First-principles data

Task: estimate the r²SCAN+rVV10 result for NaBiTeO6 (P312).
Answer: cell volume 124.3 Å³ and number of formula units Z 1

Q: What does DFT-r2SCAN give for trigonal Mg2VO3 (P-3m1)?
A: The cell volume (Z = 1) is 56.52 Å³ and the volume per atom is 9.420 Å³.

Q: What does DFT-PBEsol give for rhombohedral Sc2TiBiO6 (R3)?
A: The volume of the unit cell (hexagonal axes) is 369.1 Å³ and the number of formula units Z is 3.

Task: estimate the DFT-r2SCAN result for trigonal Bi2Mg4O9 (P-3c1).
Answer: volume of the unit cell 343.5 Å³ and number of formula units Z 2

Q: What does DFT-r2SCAN give for Cd3Hg3Se2Te4 (Cm)?
A: The unit-cell volume is 796.2 Å³, the number of formula units Z is 2 and the volume per atom is 33.17 Å³.

Q: What does PET-OMAD-S (machine-learned potential) give for trigonal MgCdZnO3 (P3m1)?
A: The volume of the conventional unit cell (6 atoms) is 78.99 Å³ and the volume per atom is 13.17 Å³.

Task: estimate the DFT-PBEsol result for monoclinic LiAsSe2 (C2/m).
Answer: cell volume (Z = 4) 329.4 Å³ and volume per atom 20.59 Å³

Task: estimate the DFT-r2SCAN result for Cu2MgO4 (P3m1).
Answer: unit cell volume 425.0 Å³, number of formula units Z 6 and volume per atom 10.12 Å³

Task: estimate the DFT-HSE06 result for RbCsAuBi (Ama2).
Answer: unit cell volume (16 atoms) 687.8 Å³ and volume per atom 42.99 Å³

Task: estimate the RPBE result for zinc-blende zirconium carbide.
Answer: unit cell volume (Z = 4) 133.9 Å³ and volume per atom 16.73 Å³

Task: estimate the DFT-PBEsol result for antifluorite Rh2As.
Answer: cell volume 181.7 Å³ and number of atoms in the cell 12

Task: estimate the DFT-PBEsol result for monoclinic ordered Hf0.5Zr0.25Ti0.25N (P2/m).
Answer: unit cell volume (8 atoms) 88.17 Å³ and volume per atom 11.02 Å³